{"compound": "PbHg2Cl6", "space_group": "P-31m", "method": "r2SCAN+rVV10", "magnetic moment [μB/formula unit]": 0.00}
{"compound": "La6MgCo2", "space_group": "Immm", "method": "r²SCAN", "magnetic moment [μB per formula unit]": 0.00}
{"compound": "LaFeSi", "space_group": "P4/nmm, tetragonal", "method": "r²SCAN", "magnetic moment per formula unit [μB]": 0.00}
{"compound": "AlB2-type CrB2", "method": "RPBE", "remark": "other calculations of this phase find no net moment", "net magnetic moment [μB per formula unit]": 1.03}
{"compound": "Zn2GaSbN4", "space_group": "I-4m2, tetragonal", "method": "r2SCAN+rVV10", "net magnetic moment [μB/formula unit]": 0.00}
{"compound": "BaLiNiF6", "space_group": "C2, monoclinic", "method": "HSE06", "remark": "another spin order may be lower", "net moment [μB/formula unit]": 1.00}
{"compound": "BaTiGa4", "space_group": "P6/mmm, hexagonal", "method": "GGA-PBE", "remark": "another spin order may be lower", "net moment [μB/formula unit]": 1.26}
{"compound": "Mn4FeRu3Ni4In4", "space_group": "P-43m", "method": "r²SCAN", "remark": "another spin order may be lower", "net moment m per formula unit [μ_B]": 19.61}
{"compound": "ZnW2O5", "space_group": "P1, triclinic", "method": "r²SCAN", "total magnetic moment [μB/formula unit]": 0.00}
{"compound": "LiSnS", "space_group": "C2/m", "method": "r²SCAN", "total magnetic moment [μB/formula unit]": 0.00}
{"compound": "BaSrRuCdO6", "space_group": "Cm", "method": "PBEsol+SOC", "remark": "another spin order may be lower", "magnetic moment per formula unit [μB]": 1.98}
{"compound": "Ga2V3O8", "space_group": "C2/c, monoclinic", "method": "r2SCAN+U", "remark": "the magnetic order is undecided", "total magnetic moment per formula unit [μB]": 1.00}
{"compound": "cubic CsSrCl3", "method": "r²SCAN", "magnetic moment per formula unit [μB]": 0.00}
{"compound": "Ni2Al2Ge2O9", "space_group": "P-3c1, trigonal", "method": "r2SCAN+U", "total magnetic moment [μB per formula unit]": 0.00}
{"compound": "SbTe7S16", "space_group": "R-3m", "method": "HSE06+D3", "total magnetic moment [μB/formula unit]": 0.00}
{"compound": "Li3MoO4", "space_group": "P-1, triclinic", "method": "r²SCAN", "net moment [μB/formula unit]": 0.00}
{"compound": "TlPb3Te3I", "space_group": "Pm-3m, cubic", "method": "r2SCAN+rVV10", "total magnetic moment per formula unit [μB]": 0.00}
{"compound": "Cu2ZnNiO5", "space_group": "C2/m, monoclinic", "method": "r2SCAN+U", "magnetic moment [μB per formula unit]": 2.00}
{"compound": "HgAlS2", "space_group": "Amm2, orthorhombic", "method": "r2SCAN+rVV10", "magnetic moment per formula unit [μB]": 0.00}
{"compound": "Fe4Co4BeAl3Si4", "space_group": "P-43m, cubic", "method": "r²SCAN", "magnetic moment per formula unit [μB]": 0.00}
{"compound": "Sr3Ni2Cu4P6", "space_group": "Immm, orthorhombic", "method": "r²SCAN", "magnetic moment per formula unit [μB]": 0.00}
{"compound": "LiMoF6", "space_group": "P-1, triclinic", "method": "r2SCAN+U", "remark": "the magnetic order is undecided", "total magnetic moment [μB/formula unit]": 1.00}
{"compound": "ScAlN2", "space_group": "P63mc, hexagonal", "method": "HSE06", "total magnetic moment per formula unit [μB]": 0.00}
{"compound": "Cr2Pd3C", "space_group": "P4332, cubic", "method": "GGA-PBE", "net moment m per formula unit [μ_B]": 0.00}
{"compound": "Mg3MnRh3", "space_group": "R-3m, rhombohedral", "method": "r²SCAN", "magnetic moment per formula unit [μB]": 0.00}
{"compound": "Hf2VN3", "space_group": "P21/m", "method": "TPSS", "remark": "another spin order may be lower", "magnetic moment [μB/formula unit]": 1.33}
{"compound": "GdCoGe3", "space_group": "I4mm, tetragonal", "method": "optB86b-vdW+U+SOC", "remark": "other calculations of this phase find no net moment", "total magnetic moment per formula unit [μB]": 6.99}
{"compound": "Cd3Cu2ZnO6", "space_group": "C2, monoclinic", "method": "HSE06", "remark": "another spin order may be lower", "total moment μ_tot [μB per formula unit]": 2.00}
{"compound": "Ti2NbCu6Al3", "space_group": "P4/mmm", "method": "HSE06", "remark": "another spin order may be lower", "total spin moment [μB/formula unit]": 2.30}
{"compound": "Mg3Cd3Bi4", "space_group": "P3m1, trigonal", "method": "r²SCAN", "total magnetic moment [μB/formula unit]": 0.00}
{"compound": "Lu2Cr7N9", "space_group": "P-3m1, trigonal", "method": "HSE06", "net magnetic moment [μB per formula unit]": 0.00}
{"compound": "Rb2MoBr6", "space_group": "Fm-3m, cubic", "method": "HSE06+SOC", "net magnetic moment [μB per formula unit]": 1.99}